{"formula": "Rh2PtIn", "sg": "P4/mmm, #123", "xc": "PBEsol", "unit-cell volume [Å³]": 60.81, "number of formula units Z": 1}